Calculated properties

Formula & Space group & Method & Remark & Result \\
\hline
KNpO4Sr & I4mm, No. 107 & r2SCAN+U & - & unit cell volume 243.2 Å³; number of formula units Z 2 \\
MgHfCuZn & F-43m & MACE-MPA-0 (machine-learned potential) & - & unit cell volume (16 atoms) 266.1 Å³; volume per atom 16.63 Å³ \\
AgPbTb & P63mc, No. 186 & DFT-r2SCAN & - & unit cell volume 148.8 Å³; number of atoms in the cell 6; volume per atom 24.80 Å³ \\
AlAs4Ga3 & Cm, No. 8 & MACE-MPA-0 (machine-learned potential) & - & unit cell volume 377.2 Å³; number of formula units Z 2 \\
Nb2Zn & I4/mmm, No. 139 & MS-PBEl & - & unit cell volume 99.71 Å³; number of formula units Z 2; volume per atom 16.62 Å³ \\
GaPtV & F-43m, No. 216 & vdW-DF3-opt1 & - & unit cell volume 198.4 Å³; number of atoms in the cell 12; volume per atom 16.53 Å³ \\
In2GaAlN4 & Cm & DFT-PBE & - & unit cell volume (16 atoms) 215.8 Å³; volume per atom 13.49 Å³ \\
ZrSSe & R3m & GFN1-xTB (tight binding) & doubtful: it relaxed to a cell whose proportions differ from the given one's by over 8% & unit cell volume (hexagonal axes, Z = 3) 200.9 Å³; volume per atom 22.32 Å³ \\
Ca16Ge15N32Sn & I-4, No. 82 & r2SCANh & - & unit cell volume 1693 Å³; number of formula units Z 2 \\
brownmillerite dicalcium ferrite & - & r2SCAN+D4 & - & unit cell volume 441.0 Å³; number of formula units Z 4; volume per atom 12.25 Å³ \\
AgBaSr3 & Amm2, No. 38 & DFT-r2SCAN & - & unit cell volume (10 atoms) 494.7 Å³; volume per atom 49.47 Å³ \\
Pb4SeTe4Zn & R3m, No. 160 & DFT-PBEsol & - & unit cell volume (hexagonal axes) 1163 Å³; number of atoms in the cell 30 \\
Ba3Ho4O9 & R3, No. 146 & DFT-PBEsol & - & unit cell volume (hexagonal axes, Z = 3) 789.1 Å³; volume per atom 16.44 Å³ \\
GaSb & P63/mmc & DFT (LDA) & - & unit cell volume 90.52 Å³; number of formula units Z 2 \\
CoMo2Ru5 & Amm2, No. 38 & DFT-PBE & - & unit cell volume (Z = 2) 221.1 Å³ \\
C6H6F8O6 & C2/c, No. 15 & PET-OMat-S+D3(BJ) (machine-learned potential) & - & unit cell volume (104 atoms) 1109 Å³; volume per atom 10.66 Å³ \\